[HSE06 with spin–orbit coupling] monoclinic Rb2TeSe4 (space group C2/m): relaxation-time-normalized electrical conductivity of the undoped crystal at 900 K = 0.00073 ×10¹⁸ per Ω m s
[DFT (r2SCAN)] K8Tl11 (space group R-3c): density of states at the Fermi level = 0.32 per eV per atom
[DFT (r2SCAN)] NiVO3 (space group R3c): ΔH_f = -2.0 eV/atom
[hybrid DFT (HSE06)] cubic BeZn3Te4 (space group P-43m), Te_Zn defect (remark: further charges may be stable): (2+/+) CTL above the VBM = 0.23 eV, (2+/+) CTL below the CBM = 2.55 eV, (+/0) CTL above the VBM = 0.51 eV, (+/0) CTL below the CBM = 2.27 eV, (0/2-) CTL above the VBM = 1.52 eV, (0/2-) CTL below the CBM = 1.25 eV
[DFT (r2SCAN)] rhombohedral ZrYPSe (space group R3m): worst-axis resistivity scaling figure of merit ρ_0 × λ = 88.4 ×10⁻¹⁶ Ω m²
[DFT (r2SCAN)] orthorhombic IrCa5 (space group Pnma): closest Ca–Ir contact distance = 2.83 Å
[DFT (r2SCAN)] orthorhombic CdAu3Rb4 (space group Pmm2): interband contribution to ε_2 at 0.5 eV = 4.1, interband contribution to ε_2 at 0.75 eV = 4.2, interband contribution to ε_2 at 1 eV = 1.8, interband contribution to ε_2 at 1.25 eV = 2.7, interband contribution to ε_2 at 1.5 eV = 4.3, interband contribution to ε_2 at 2 eV = 6.7
[DFT (r2SCAN)] Ni0.5Co0.5Al (space group Pm-3m), random alloy: heat of mixing = 12.4 meV/atom, Ω (regular solution model) = 0.099 eV per shared site, density = 6.12 g/cc, relative excess volume V^E/V_Vegard = 0.8 %
[r2SCAN with HSE06 band edges] Hf2ON2 (space group I4/mmm), interstitial Hf (remark: further charges may be stable): (4+/3+) CTL above the VBM = 0.37 eV, (4+/3+) CTL below the CBM = 2.65 eV, (3+/2+) CTL above the VBM = 1.49 eV, (3+/2+) CTL below the CBM = 1.54 eV, (2+/+) CTL above the VBM = 2.87 eV, (2+/+) CTL below the CBM = 0.15 eV
[r2SCAN with spin–orbit coupling] rhombohedral BiCaO3 (space group R3), hole transport: maximum S²σ/τ at 300 K = 14 ×10¹⁰ W/(m K² s), maximum S²σ/τ at 600 K = 21 ×10¹⁰ W/(m K² s), maximum S²σ/τ at 900 K = 21 ×10¹⁰ W/(m K² s)
[MACE-MPA-0 (machine-learned potential)] cubic ordered Ta0.25Nb0.75C (space group Pm-3m) (remark: without LO-TO splitting): ω_max(Γ) = 534 cm⁻¹
[DFT (r2SCAN)] YAsO3 (space group P21/m): DOS effective mass m_d* of the conduction band = 1.2 m_0, conduction band effective density of states N_c at 300 K = 3.4e+19 per cm³, energy separation to the next conduction band = 1.04 eV, m_h* = 1.3 m_0, valence band DOS mass = 3.6 m_0, effective DOS N_v (T = 300 K) = 1.7e+20 per cm³
[DFT (r2SCAN)] triclinic Fe13Ge2 (space group P-1): net spin moment = 2.2 μB per atom
[r2SCAN+U] tetragonal Mg30CuCaO32 (space group P4/mmm): largest atomic magnetic moment = 0.71 Bohr magnetons, volume magnetization μ_0M = 0.00 T, magnetic energy difference ΔE = E_other − E_FM (lowest-energy other order) = -2 meV per magnetic atom
[DFT (r2SCAN)] Y5Hf3N8 (space group R-3m): worst-axis resistivity scaling figure of merit ρ_0 × λ = 14.3 ×10⁻¹⁶ Ω m²
[r2SCAN+U] monoclinic AlMnBaF7 (space group C2/c): spacing between the uppermost valence band and the next one of like spin = 0.00 eV, separation of the valence-band edges of the two spin channels = 0.80 eV
[DFT (r2SCAN)] hexagonal K2CaSi2O8C (space group P6322): effective hole mass parallel to the ab plane = 1.0 m_0
[hybrid DFT (HSE06)] tetragonal AlRhRuNb (space group P4mm), (110) facet, 8.5 Å thick: electron work function = 4.4 eV
[r2SCAN+rVV10] orthorhombic C9H19AlN2 (space group Pmmn): volume = 8 Å3/atom
[DFT (r2SCAN)] Rh2Sn3S3 (space group R-3): centre of gravity of the occupied S 3p states with respect to the top of the valence band = -4.22 eV
[DFT (r2SCAN)] monoclinic Pd6Co2Fe (space group C2/m): stiffness matrix element C46 = 6.9 GPa
[r2SCAN+rVV10] rhombohedral PuLa3Rb4Se8 (space group R-3m): effective mass of electrons = 12.00 m_0
[hybrid DFT (HSE06)] bixbyite In2O3 (space group Ia-3): calculated energy band gap = 2.6 eV [experiment: band gap = 2.7 eV (300 K, indirect)]
[hybrid DFT (HSE06)] cubic Cd2Pt (space group Fm-3m): lowest zone-center optical phonon frequency (negative if imaginary) = 119.4 cm⁻¹
[GFN1-xTB (tight binding)] hexagonal Ge3PbC4 (space group P-6m2) (remark: doubtful: it relaxed to a cell whose proportions differ from the given one's by over 8%): lowest zone-center optical phonon frequency (negative if imaginary) = -361.1 cm⁻¹
[DFT (r2SCAN)] tetragonal Gd2Ge2O7 (space group P41212) (remark: the magnetic order is undecided): net spin moment = 0.0 μB per atom
[r2SCAN+rVV10 shifted to the HSE06 gap] monoclinic TiCr2Tl2Se6 (space group C2/m): refractive index at 589 nm in a direction 29° from the a axis = 3.52, n at 589 nm along the indicatrix axis 44° from the crystallographic c axis = 3.64, b-axis refractive index at 589 nm = 3.90
[DFT (r2SCAN)] tetragonal ordered Mg0.5Cd0.25Zn0.25O (space group I-42m), T/K = 300: frequency at 50% cumulative lattice thermal conductivity for 100 nm grains = 135 cm⁻¹, frequency at 90% cumulative lattice thermal conductivity for 100 nm grains = 263 cm⁻¹
[r2SCAN+rVV10 with HSE06 band edges] film of CoSi2(110) on Ge(100) (remark: this method failed a lab check: a barrier's change between two metals on one substrate): E_c − E_F at the interface = 0.671 eV, E_F − E_v at the interface = 5.91e-05 eV
[hybrid DFT (HSE06)] amorphous HfAl2O5, Cl on O's site, mean over sites, Fermi level at the valence band's top, against Cl2 molecules and O2 molecules (remark: this method failed its lab check; a learned potential made the glass; the carrier often lies away from the defect): formation energy for q = 0 = 5.22 eV, formation energy for q = -1 = 9.76 eV
[r2SCAN+rVV10] I-42d SiO2(001) on Fm-3m PbSe(100): minimum interfacial distance = 2.25 Å
[DFT (r2SCAN)] orthorhombic Ir5Co4 (space group Immm), (010) facet, terminated by Ir (out of Co2Ir), with 2 Co (out of Co2Ir), 3 Ir, Co2Ir, Co2Ir and 3 Ir beneath: atom-projected moment m of the Co atoms closest to the surface = 2.08 Bohr magnetons, atom-projected moment m of the Ir atoms closest to the surface = 0.00 Bohr magnetons